With r²SCAN+U, we obtain for monoclinic Cu₄Fe₂O₅ [No. 7] a theoretical direct gap E_g^dir of 0.76 eV.
With HSE06, we obtain for rhombohedral K₃PbRh₃O₈ [No. 166] a theoretical direct gap E_g^dir of 2.82 eV, a theoretical band gap including spin-orbit coupling of 2.55 eV and a theoretical direct band gap with SOC of 2.79 eV.
Calculations on orthorhombic GeSb₂O₅ [No. 62] with HSE06 yield a theoretical direct gap E_g^dir of 3.04 eV and a theoretical band gap including spin-orbit coupling of 2.63 eV.
Calculations on SrCeSiO5 [C2/c] with HSE06 yield a theoretical direct gap E_g^dir of 4.18 eV, a theoretical band gap including spin-orbit coupling of 4.07 eV and a theoretical direct band gap with SOC of 4.07 eV.
Calculations on zircon-type erbium vanadate with B3LYP (remark: 4f levels left out) yield a theoretical direct gap E_g^dir of 4.77 eV.
Calculations on tetragonal ZnInAlS₄ [No. 82] with HSE06 yield a theoretical direct gap E_g^dir of 3.17 eV and a theoretical band gap including spin-orbit coupling of 3.15 eV.
With HSE06, we obtain for cubic CuCr₄VSe₈ [No. 216] a theoretical direct gap E_g^dir of 1.29 eV.
Calculations on rhombohedral Ag₂SnCl₆ [No. 148] with HSE06 yield a theoretical direct gap E_g^dir of 3.30 eV, a theoretical band gap including spin-orbit coupling of 3.20 eV and a theoretical direct band gap with SOC of 3.26 eV.
With HSE06, we obtain for orthorhombic MgP₈N₁₄ [No. 63] a theoretical direct gap E_g^dir of 5.35 eV and a theoretical band gap including spin-orbit coupling of 5.30 eV.
Calculations on monoclinic Cs₃TaO₃(O₂) [No. 8] with HSE06 yield a theoretical direct gap E_g^dir of 5.28 eV and a theoretical band gap including spin-orbit coupling of 5.24 eV.
With AM05, we obtain for TbVO4 [I41/amd] (remark: 4f levels left out) a theoretical direct gap E_g^dir of 2.95 eV.
With HSE06, we obtain for Hg3BeTe4 [P-43m] a theoretical direct gap E_g^dir of 0.93 eV.
Calculations on MnNb2O6 [Pbcn] with HSE06 yield a theoretical direct gap E_g^dir of 3.46 eV and a theoretical band gap including spin-orbit coupling of 3.43 eV.
Calculations on rhombohedral Pb₃Bi₂Se₆ [No. 166] with HSE06 yield a theoretical direct gap E_g^dir of 0.87 eV, a theoretical band gap including spin-orbit coupling of 0.27 eV and a theoretical direct band gap with SOC of 0.27 eV.
With r²SCAN+rVV10, we obtain for monoclinic C₁₆H₁₅FN₂Pd [No. 15] a theoretical direct gap E_g^dir of 2.71 eV.
With r²SCAN+rVV10, we obtain for Cs2NaAmCl6 [Fm-3m] a theoretical direct gap E_g^dir of 0.65 eV and a theoretical band gap including spin-orbit coupling of 0.45 eV.
Calculations on rhombohedral CaYZnSbTe₂ [No. 166] with r2SCAN yield a theoretical direct gap E_g^dir of 0.51 eV and a theoretical band gap including spin-orbit coupling of 0.30 eV.
Calculations on Zn2As2O7 [C2/c] with HSE06 yield a theoretical direct gap E_g^dir of 4.18 eV.
With an optimally tuned hybrid with spin-orbit coupling, we obtain for orthorhombic Ba₂BiInS₅ [No. 36] (on the r2SCAN+rVV10 structure) a theoretical direct gap E_g^dir of 2.79 eV.
With HSE06, we obtain for monoclinic niobium(V) fluoride (NbF₅) [No. 12] (remark: it relaxed far from the starting structure) a theoretical direct gap E_g^dir of 7.21 eV.
With HSE06, we obtain for calcium sulfate hemihydrate (Ca₂(SO₄)₂·H₂O) [No. 5] a theoretical direct gap E_g^dir of 7.86 eV and a theoretical band gap including spin-orbit coupling of 7.86 eV.
Calculations on C10H22MgN4O16P4 [P-1] with r²SCAN+rVV10 yield a theoretical direct gap E_g^dir of 4.67 eV.
With HSE06, we obtain for monoclinic MnAuCl₄ [No. 15] a theoretical direct gap E_g^dir of 0.95 eV and a theoretical band gap including spin-orbit coupling of 0.89 eV.
Calculations on orthopyroxene manganese metagermanate with r2SCAN yield a theoretical direct gap E_g^dir of 1.14 eV.
With r²SCAN+rVV10, we obtain for monoclinic MgSiAsP [No. 9] a theoretical direct gap E_g^dir of 1.46 eV.
Calculations on rhombohedral K₃NaOsO₆ [No. 167] with HSE06 yield a theoretical direct gap E_g^dir of 2.65 eV, a theoretical band gap including spin-orbit coupling of 2.53 eV and a theoretical direct band gap with SOC of 2.56 eV.
Calculations on monoclinic Tl₂In₂Se₃ [No. 14] with HSE06+D3 yield a theoretical direct gap E_g^dir of 1.47 eV, a theoretical band gap including spin-orbit coupling of 0.90 eV, a density ρ of 7.26 g/cm³ and a signed distance to the hull of all other phases (positive above) of 33 meV/atom.
With r²SCAN+rVV10, we obtain for tetragonal BeNiHfS₄ [No. 91] a theoretical direct gap E_g^dir of 1.30 eV.
With HSE06, we obtain for orthorhombic RbTl₄Cl₅ [No. 71] a theoretical direct gap E_g^dir of 3.48 eV, a theoretical band gap including spin-orbit coupling of 3.22 eV and a theoretical direct band gap with SOC of 3.24 eV.
With HSE06, we obtain for orthorhombic NbC₂H₆SeCl₅ [No. 36] a theoretical direct gap E_g^dir of 2.60 eV and a theoretical band gap including spin-orbit coupling of 2.57 eV.
Calculations on orthorhombic FeTeS [No. 31] with HSE06 yield a theoretical direct gap E_g^dir of 1.45 eV, a theoretical band gap including spin-orbit coupling of 1.27 eV and a theoretical direct band gap with SOC of 1.38 eV.
With HSE06, we obtain for orthorhombic Cs₂Pb₂Cl₅F [No. 38] a theoretical direct gap E_g^dir of 3.27 eV, a theoretical band gap including spin-orbit coupling of 2.15 eV and a theoretical direct band gap with SOC of 2.17 eV.